We ran r²SCAN on the lanthanum zinc indium sulfide LaZnInS3 (Pnma, orthorhombic) and found that its unit cell volume (24 atoms) is 582.5 Å³.

We ran r²SCAN on the palladium aluminum antimonide Pd5AlSb (Pnma, orthorhombic) and found that its cell volume is 436.5 Å³ and its number of formula units Z is 4.

When the rubidium potassium cesium phosphide RbKCsP (P6_3mc, hexagonal) is calculated with LDA, the volume of the conventional unit cell (8 atoms) is 290.6 Å³ and the volume per atom is 36.33 Å³.

We ran GGA-PBEsol on the copper scandium aluminum oxide Cu2ScAlO4 (C2/m, monoclinic) and found that its unit cell volume is 180.1 Å³ and its number of atoms in the cell is 16.

We ran GGA-PBEsol on La4Pt4SbAs3 (Imm2) and found that its unit-cell volume is 541.4 Å³ and its number of formula units Z is 2.

When Hf2Nb3CN4 (Immm) is calculated with GGA-PBE, the conventional cell volume is 228.2 Å³ and the number of atoms in the cell is 20.

When L12 Fe3Ni is calculated with GGA-PBEsol, the unit-cell volume (4 atoms) is 42.92 Å³.

When the lithium molybdenum carbide LiMoC2 (R-3m, rhombohedral) is calculated with GGA-PBEsol, the volume of the conventional unit cell (hexagonal axes) is 123.4 Å³ and the number of atoms in the cell is 12.

We ran GGA-PBEsol on K2TaNbO6 (R3m) and found that its volume of the unit cell (hexagonal axes) is 386.7 Å³, its number of formula units Z is 3 and its volume per atom is 12.89 Å³.

When the francium scandium oxide FrScO2 (P4/nmm, tetragonal) is calculated with r2SCAN+rVV10, the unit cell volume (8 atoms) is 160.2 Å³ and the volume per atom is 20.03 Å³.

When the rubidium gold silicide RbAu3Si (R3m, rhombohedral) is calculated with GGA-PBEsol, the unit-cell volume (hexagonal axes, 15 atoms) is 340.8 Å³.

We ran PET-OMat-S (machine-learned potential) on the Fe-Pt-Ni compound FePt2Ni (P4/mmm, tetragonal) and found that its unit cell volume (Z = 1) is 54.68 Å³.

When the barium copper silicide BaCu2Si (R3m, rhombohedral) is calculated with MACE-MPA-0 (machine-learned potential), the volume of the conventional unit cell (hexagonal axes) is 272.1 Å³, the number of atoms in the cell is 12 and the volume per atom is 22.67 Å³.

We ran GGA-PBE on the indium aluminum nitride InAl3N4 (P3m1, trigonal) and found that its unit cell volume is 95.65 Å³ and its number of formula units Z is 1.

We ran PET-OMat-S (machine-learned potential) on the Nb-Co-Al compound Nb3Co2Al3 (P-62m, hexagonal) and found that its unit cell volume is 124.5 Å³ and its number of atoms in the cell is 8.

We ran r²SCAN on SrMgSi (Pnma) and found that its conventional cell volume (Z = 4) is 303.9 Å³.